- A15 Ta$_{3}$Au (Pm$\bar{3}$n): r²SCAN-L unit cell volume 143.2 Å³, number of atoms in the cell 8
- YSc$_{2}$In$_{2}$N$_{5}$ (Imm2): MACE-MPA-0 (machine-learned potential) unit cell volume 255.0 Å³, number of atoms in the cell 20
- Sr$_{2}$HfFeO$_{6}$ (Fm$\bar{3}$m): LDA cell volume (40 atoms) 462.5 Å³
- RbNbOCl$_{4}$ (C2): HSE06+D3 volume of the conventional unit cell 338.7 Å³, number of atoms in the cell 14
- La$_{2}$Pt$_{3}$In$_{3}$ (Amm2): optB88-vdW conventional cell volume (16 atoms) 377.5 Å³
- SnNbO$_{3}$F (Pna2$_{1}$): HSE cell volume (24 atoms) 358.1 Å³, volume per atom 14.92 Å³
- fluorite-type AuIn$_{2}$: MS2 volume of the unit cell 279.1 Å³, number of formula units Z 4
- SnOS (P4/nmm): WC unit cell volume (Z = 2) 94.88 Å³, volume per atom 15.81 Å³
- TiCrMnAl (F$\bar{4}$3m): r²SCAN (remark: doubtful) unit-cell volume 221.5 Å³, number of formula units Z 4
- Hg3Zn4Te7 (R3m): r²SCAN unit cell volume (hexagonal axes, 42 atoms) 1322 Å³
- Rb$_{4}$MoSe$_{3}$S (R3m): GGA-PBE unit cell volume (hexagonal axes) 1011 Å³, number of formula units Z 3, volume per atom 37.45 Å³
- Ba$_{2}$SeTe (R$\bar{3}$m): r²SCAN volume of the conventional unit cell (hexagonal axes) 482.8 Å³, number of atoms in the cell 12
- L12 Fe$_{3}$Ni: GGA-PBEsol unit cell volume (Z = 1) 42.13 Å³
- Sr$_{2}$MgAl$_{3}$ (Cm): r²SCAN cell volume V (Z = 2) 322.5 Å³
- zinc-blende vanadium mononitride: GGA-PBE (remark: not the ground state) conventional cell volume (8 atoms) 87.60 Å³
- Cd$_{2}$AsCl (R3m): PBE+D3(BJ) unit cell volume (hexagonal axes) 350.4 Å³, number of formula units Z 3
- RbK2Tl2In2I7 (#139): HSE cell volume 1277 Å³, number of atoms in the cell 28
- CsRbAgP (Ama2): BLYP unit cell volume 582.3 Å³, number of atoms in the cell 16
- Ti$_{4}$Ga$_{2}$C$_{3}$ (R$\bar{3}$m): GGA-PBEsol cell volume (hexagonal axes, Z = 3) 337.8 Å³
- Fe$_{3}$Ni$_{3}$Pt$_{8}$In$_{2}$ (Fmm2): MACE-MPA-0 (machine-learned potential) unit cell volume 947.0 Å³, number of atoms in the cell 64
- CoPt$_{2}$Ni (Cmmm): LDA (remark: not the ground state) cell volume (8 atoms) 99.90 Å³, volume per atom 12.49 Å³
- Ag$_{2}$Ga$_{2}$SSe$_{3}$ (P1): PET-OMat-S (machine-learned potential) unit cell volume 198.3 Å³, number of formula units Z 1
- Re4Os5B (P-6m2): r²SCAN cell volume V (Z = 1) 135.2 Å³
- HfZrAg8 (C2/m): GGA-PBEsol cell volume 349.0 Å³, number of formula units Z 2
- Pd$_{3}$S$_{2}$ (R32): r²SCAN unit-cell volume (hexagonal axes) 257.7 Å³, number of atoms in the cell 15, volume per atom 17.18 Å³
- InGaP2 (P3m1): PET-MAD-S 1.6+D3(BJ) (machine-learned potential) unit-cell volume 90.49 Å³, number of formula units Z 1
- Y2ScInN4 (P2/m): AM05 volume of the conventional unit cell 104.7 Å³, number of formula units Z 1
- Zn3Te2Se (Cc): r²SCAN+rVV10 cell volume (24 atoms) 626.9 Å³, volume per atom 26.12 Å³
- Mo3Ru (P2/m): GGA-PBEsol unit-cell volume 59.50 Å³, number of formula units Z 1
- Ni$_{4}$PdPt (F$\bar{4}$3m): r²SCAN cell volume 289.9 Å³, number of formula units Z 4
- AgCu2Ni (F-43m): EAM (force field) unit-cell volume (Z = 4) 216.3 Å³
- T′-lanthanum copper oxide (I4/mmm): r²SCAN unit cell volume (14 atoms) 202.6 Å³